DFT results

r2SCAN+rVV10 predicts that rhombohedral RbAuI2 [R-3m] has a calculated least direct gap with spin-orbit coupling of 3.51 eV.

r2SCAN+SOC gives electrons in BiO(NO3) [Aem2] a highest power factor over relaxation time (300 K) of 12 ×10¹⁰ W/(m K² s), a highest power factor over relaxation time (600 K) of 21 ×10¹⁰ W/(m K² s) and a highest power factor over relaxation time (900 K) of 31 ×10¹⁰ W/(m K² s).

HSE06 gives a substitutional Te impurity at the As site (TeAs) in monoclinic Hf2RhIrAs2 [Pm] (site 1b at 0.12 0.5 0.88) a transition level above valence band (+1/0) of 0.56 eV and a transition level below conduction band (+1/0) of 0.00 eV.

r2SCAN predicts that trigonal Zr2PdAl6 [P-3m1] has a plasma frequency of 3.03 eV, a rms Fermi velocity of 5.16 ×10⁵ m/s, a resistivity times mean free path of 30.2 ×10⁻¹⁶ Ω m², a lowest plasma frequency of 2.63 eV, a highest plasma frequency of 3.69 eV and a resistivity times mean free path along best axis of 20.7 ×10⁻¹⁶ Ω m².

r2SCAN gives orthorhombic Y3InO6 [Cmc21] a distance to the next valence band of 0.00 eV.

r2SCAN+rVV10 shifted to the HSE06 gap gives orthorhombic Cs2TiP2 [Ibam] a refractive index at 589 nm (along a) of 3.01, a refractive index at 589 nm (along b) of 2.75 and a refractive index at 589 nm (along c) of 2.02.

r2SCAN gives cubic LiSr2MnH6 [Fm-3m] a mean electron mass of 2.60 m_e.

r2SCAN predicts that tetragonal TiTa4W5 [P4/mmm] has a bulk modulus of 243 GPa.

r2SCAN predicts that tetragonal Sc4O5 [I4/m] has a density of 4.13 g/cm³, an energy above competing phases of 89 meV/atom, a cohesive energy of 6.85 eV/atom and a states at Fermi level of 0.33 per eV per atom.

r2SCAN predicts that monoclinic Cu2ZrSn2S5 [C2/m] has a gap slope with pressure of -19.4 meV/GPa, a calculated gap slope with log volume of 0.76 eV, a calculated least direct gap slope with log volume of 3.86 eV and a hydrostatic bulk modulus of 39.1 GPa.

HSE06 gives orthorhombic TlMnUS3 [Cmcm] a calculated least direct gap of 0.62 eV.

r2SCAN+rVV10 with HSE06 band edges predicts that Se on Br's site in IrTe6Br3 [R-3c] (in equilibrium with the phases into which the crystal would decompose) (remark: further charges may be stable) has a formation energy with Fermi level in mid gap of 0.36 eV.